Calculations on holes in YGaO3 [P63/mmc] with r2SCAN+SOC yield a highest power factor over relaxation time (600 K) of 37 ×10¹⁰ W/(m K² s) and a highest power factor over relaxation time (900 K) of 54 ×10¹⁰ W/(m K² s).